Crystal & Symmetry & Theory & Result \\
\hline
Sr$_{3}$Y$_{2}$Ag$_{2}$O$_{5}$Se$_{2}$ & I4/mmm & HSE06 & computed bandgap 2.13 eV \\
Pb7SiTe8 & Fm-3m & r2SCAN+rVV10 & elastic shear modulus 29 GPa; modulus of elasticity 73 GPa \\